DFT results

| Formula | Symmetry | Theory | Result |
|---|---|---|---|
| BiTlCs₂F₆ | Fm-3m, No. 225 | r2SCAN | electron density-of-states effective mass 1.2 m₀; 300 K effective density of conduction-band states NC 3.5e+19 per cm³; ΔE to next CB 0.00 eV; effective mass of a hole (m*h) 0.42 m₀; density of states effective mass of holes 0.41 m₀; valence band effective density of states Nv at 300 K 6.6e+18 per cm³ |
| Cs₂IBr | R-3m, No. 166 | r2SCAN+rVV10 | electron density-of-states effective mass 0.37 m₀; 300 K effective density of conduction-band states NC 5.6e+18 per cm³; ΔE to next CB 1.57 eV; effective mass of a hole (m*h) 5.2 m₀; density of states effective mass of holes 7.8 m₀; valence band effective density of states Nv at 300 K 5.4e+20 per cm³ |
| BaOs(PO4)2 | C2/m | r2SCAN | electron density-of-states effective mass 14 m₀; 300 K effective density of conduction-band states NC 1.3e+21 per cm³; energy offset of the next same-spin conduction band 0.01 eV; effective mass of a hole (m*h) 6.5 m₀; density of states effective mass of holes 6.4 m₀; valence band effective density of states Nv at 300 K 4e+20 per cm³ |
| K₂SrCuN₆O₁₂ | Fmmm, No. 69 | r2SCAN | electron density-of-states effective mass 12 m₀; 300 K effective density of conduction-band states NC 1.1e+21 per cm³; energy offset of the next same-spin conduction band 0.83 eV; effective mass of a hole (m*h) 9.7 m₀; density of states effective mass of holes 12 m₀; valence band effective density of states Nv at 300 K 1.1e+21 per cm³ |